First-principles data

## UCdO₄ [#65], (010) surface plane, 3.5 Å thick film
HSE06 hybrid DFT results
surface electron affinity (EA): 3.8 eV

## SrS₃ [#41], (100) surface plane, 6.7 Å thick film
HISS results
surface electron affinity (EA): 2.9 eV

## ivsite (Na₃(HSO₄)(SO₄)), (010) surface plane, outermost layer a half layer of Na, subsurface O, from the bulk band edges
HSE06 hybrid DFT results
surface electron affinity (EA): -1.0 eV

## BaLa₂PtO₅ [#127], (100) surface plane, outermost layer La, subsurface 2 O, from the bulk band edges
r2SCAN meta-GGA results
surface electron affinity (EA): 0.5 eV

## BaSn₂O₃ [#15], (010) surface plane, outermost layer Ba, subsurface O, from the bulk band edges
HSE06 hybrid DFT results
surface electron affinity (EA): 0.4 eV

## FeSnF₄ [#2], (100) surface plane, outermost layer SnF, subsurface F, from the bulk band edges
r2SCAN+U results
surface electron affinity (EA): 2.4 eV

## Cu4TiSe4 [I-42m], (112) surface, ending in Ti over 4 Se, from the bulk band edges
HSE06 hybrid DFT results
surface electron affinity (EA): 2.5 eV

## MgHg₂Te₃ [#44], (100) surface plane, 9.2 Å thick film
GGA-PBEsol results
surface electron affinity (EA): 4.1 eV

## HgZn₂Te₃ [#9], (101) surface plane, outermost layer Te, subsurface HgZn₂Te, from the bulk band edges
HSE06 hybrid DFT results
surface electron affinity (EA): 4.0 eV

## Sr₂MgTeO₆ [#12], (201̄) surface plane, outermost layer a half layer of Mg, subsurface SrO₂, from the bulk band edges
r2SCAN meta-GGA results
surface electron affinity (EA): 1.1 eV

## WSTe [#160], two-dimensional (2D) nanosheet, number of layers: 2
PBEsol+D3(BJ)+SOC results
remark: doubtful
surface electron affinity (EA): 3.2 eV

## GeSi₃ [#115], (100) surface plane, outermost layer GeSi, subsurface 2 Si, from the bulk band edges
HSE06 hybrid DFT results
surface electron affinity (EA): 4.4 eV

## Rb₂Pb₄O₇ [#2], (001) surface plane, outermost layer 2 O, subsurface Pb₂O, from the bulk band edges
r2SCAN meta-GGA results
surface electron affinity (EA): 4.0 eV

## Cu2SnBr6 [R-3], sheet, 2 layers
r2SCAN+D3(BJ) results
surface electron affinity (EA): 5.4 eV

## Cs₂MnSnTe₄ [#70], (001) surface plane, outermost layer Cs, subsurface 2 Te, from the bulk band edges
HSE06 hybrid DFT results
surface electron affinity (EA): 3.2 eV

## K₂SrZn₂S₄ [#12], (010) surface plane, 4.0 Å thick film
HSE06 hybrid DFT results
surface electron affinity (EA): 1.8 eV

## Sr₅TeSe₄ [#87], (001) surface plane, outermost layer Sr₅TeSe₄, subsurface Sr₅TeSe₄, from the bulk band edges
HSE06 hybrid DFT results
surface electron affinity (EA): 2.1 eV

## SrAs [#189], (112̄0) surface plane, outermost layer 2 Sr, subsurface Sr and 6 As, from the bulk band edges
HSE06 hybrid DFT results
surface electron affinity (EA): 1.6 eV

## SrNi2(PO4)2 [P-1], (001) surface, ending in Sr over 2 O, from the bulk band edges
HSE06 hybrid DFT results
surface electron affinity (EA): 0.6 eV

## MgCd₃SeTe₃ [#156], (112̄0) surface plane, 11.3 Å thick film
HSE06 hybrid DFT results
surface electron affinity (EA): 3.7 eV

## Ga₂Se₅ [#12], two-dimensional (2D) nanosheet, 1L
r2SCAN+D3(BJ) results
surface electron affinity (EA): 3.9 eV

## KO [Cmce], (110) surface, 4.8 Å film
HSE06 hybrid DFT results
surface electron affinity (EA): 0.7 eV

## Ba₂H₃I [#164], (101̄1) surface plane, outermost layer a half layer of H, subsurface H and Ba₂I, from the bulk band edges
HSE06 hybrid DFT results
surface electron affinity (EA): 1.4 eV

## Gd₅Y₃O₁₂ [#24], (011) surface plane, outermost layer O, subsurface GdO, from the bulk band edges
r2SCAN meta-GGA results
surface electron affinity (EA): 0.9 eV

## CoPO₃F·3H₂O [#2], (101) surface plane, outermost layer 2 H (out of OH₂), subsurface O, FH, O (out of OH₂) and OH, from the bulk band edges
HSE06 hybrid DFT results
surface electron affinity (EA): 2.1 eV

## Sc₂S₂Se [#71], (100) surface plane, 3.7 Å thick film
rev-vdW-DF2 results
surface electron affinity (EA): 4.4 eV

## Ca₃TeO₆ [#14], (001) surface plane, outermost layer O, subsurface O and CaTe, from the bulk band edges
HSE06 hybrid DFT results
surface electron affinity (EA): 1.6 eV

## columbite-type NiV₂O₆, (110) surface plane, outermost layer VO, subsurface O, from the bulk band edges
r2SCAN+U results
surface electron affinity (EA): 6.3 eV

## Ga₄AsP₃ [#215], (100) surface plane, outermost layer a half layer of Ga, subsurface 2 P, from the bulk band edges
HSE06 hybrid DFT results
surface electron affinity (EA): 3.3 eV

## Zr(AsO₄)F [#12], (110) surface plane, outermost layer F, subsurface O, from the bulk band edges
r2SCAN meta-GGA results
surface electron affinity (EA): 4.1 eV

## Nb2RuPtSn2 [I-42d], (001) surface, ending in RuPt over Nb2Sn2, from the bulk band edges
HSE06 hybrid DFT results
surface electron affinity (EA): 3.6 eV

## AgGaTeSe [#24], (101) surface plane, outermost layer Te, subsurface Ga, from the bulk band edges
HSE06 hybrid DFT results
surface electron affinity (EA): 4.4 eV